Compound & Symmetry & Functional & Volume of the unit cell [Å³] & Number of formula units Z \\
\hline
BaAuZnGe2 & I4mm & MACE-MPA-0 (machine-learned potential) & 232.4 & 2 \\